{"compound": "P63/mcm Ti5Si3(10-10) on Pnma SnSe(100)", "method": "r²SCAN+rVV10 with HSE06 band edges", "remark": "this method failed a lab check: a barrier's change between two metals on one substrate", "Schottky barrier to the conduction band [eV]": -0.17, "Schottky barrier to the valence band [eV]": 1.15}
{"compound": "Sr5Si3 in contact with Si (001), with Sn segregated at the interface", "method": "r²SCAN with HSE06 band edges", "remark": "this method failed its lab check", "Schottky barrier to the conduction band [eV]": 0.24, "Schottky barrier to the valence band [eV]": 0.88}